First-principles data

r2SCAN+rVV10 run on tetragonal RbAgO(110)/cubic silicon(110) finished: interfacial work of separation = 0.861 J m-2, minimum interfacial distance = 1.62 Å, interfacial dipole = -2.80 eV
r2SCAN+rVV10 run on R-3m Bi2Te2S(0001) on P-62m CaAgAs(10-10) finished: interfacial work of separation = 0.68 J m-2, minimum interfacial distance = 3.25 Å
r2SCAN+rVV10 run on B3 beryllium telluride (110)/tetragonal strontium orthotitanate (001) finished: interfacial work of separation = 0.294 J m-2, minimum interfacial distance = 3.41 Å, interfacial dipole = 0.293 eV
r2SCAN+rVV10 run on Fm-3m Ir(110) on P4/mmm NbIr(110) finished: interfacial work of separation = 6.19 J m-2, minimum interfacial distance = 2.47 Å, Φ(film) − Φ(substrate) = 0.466 eV